DFT results

- YMgCuP2 [P3m1, No. 156]: HSE06 + spin-orbit coupling intrinsic a-axis conductivity normalised by the relaxation time τ at 600 K 0.0062 ×10¹⁸ per Ω m s, intrinsic a-axis conductivity normalised by the relaxation time τ at 900 K 0.14 ×10¹⁸ per Ω m s, undoped electrical conductivity over relaxation time along the c axis at 600 K 0.0028 ×10¹⁸ per Ω m s, undoped electrical conductivity over relaxation time along the c axis at 900 K 0.056 ×10¹⁸ per Ω m s
- wadsleyite (Mg2SiO4) [Imma], Mg on Si's site: r2SCAN with HSE06 band edges (remark: further charges may be stable) zero-phonon line for electron capture in charge state -1 3.79 eV, reorganisation energy λ for electron capture by a centre of charge -1 1.35 eV, avg. phonon energy (e⁻ capture at q = -1) 72 meV, lower limit of the Huang-Rhys parameter for electron capture at q = -1 18.7, classical electron capture barrier for charge state -1 1.10 eV, free-to-bound emission peak (radiative electron capture, initial q = -1) 2.44 eV
- HgMnI3 [P-1, No. 2]: r2SCAN+U+rVV10 energy above hull (E_hull) 65 meV/atom, crystallographic density D_x 5.56 g/cc, spin-orbit-corrected formation energy per atom -0.547 eV/atom
- Cs2SrBr2Cl2 [I4/mmm, No. 139]: r2SCAN+rVV10 energy above hull (E_hull) 29 meV/atom, cohesive energy (E_coh) 3.71 eV/atom, crystallographic density D_x 3.45 g/cc
- SrCaNBr [R-3m, No. 166]: DFT (LDA) Voigt–Reuss–Hill shear modulus 38.37 GPa, Young's modulus (Voigt–Reuss–Hill average) 95.71 GPa, single-crystal elastic constant C11 121.4 GPa, single-crystal elastic constant C12 38.50 GPa, single-crystal elastic constant C13 34.00 GPa
- BaSrMnCu2As2O2 [I4mm]: DFT (r2SCAN) magnetic moment per atom 0.44 μ_B/atom
- Sr4HfTi3O12 [Cmmm]: DFT (r2SCAN) Ti–O nearest-neighbor distance 1.90 Å, Hf–O nearest-neighbor distance 1.99 Å, Sr–O nearest-neighbor distance 2.68 Å
- Nb(110) on HfO2(100) (polar orthorhombic hafnia structure): r2SCAN+rVV10 (remark: this method failed a lab check: a work of adhesion's change between two substrates) ideal work of separation (W_sep) 2.34 J m⁻², adhesion energy W_ad (capped at twice the metal's surface energy) 2.34 J m⁻², equilibrium contact angle 93 °
- Ca3(BH4)3(BO3) (calcium borohydride borate) [Cmc21, No. 36]: DFT (r2SCAN) vibrational free energy at 50 K 173 meV/atom, vibrational free energy at 100 K 172 meV/atom, vibrational free energy at 200 K 166 meV/atom, vibrational free energy at 298 K 156 meV/atom, vibrational free energy at 600 K 102 meV/atom, vibrational free energy at 1000 K -11 meV/atom
- Pnma CaZrO3(100) covered by Fm-3m Pt(100), lattice match 4: r2SCAN+rVV10 (remark: this method failed a lab check: work of separation) separation work 1.77 J m⁻²
- GeTiO4 [Cc, No. 9]: hybrid DFT (HSE06) lowest Γ-point phonon frequency excluding acoustic modes (imaginary reported as negative) 12.39 cm⁻¹
- δ-AuSn [P63/mmc]: DFT (PBEsol) density of states within about 0.2 eV of the Fermi energy 0.328 states/eV per atom, average band velocity magnitude at E_F 11.51 10⁵ m/s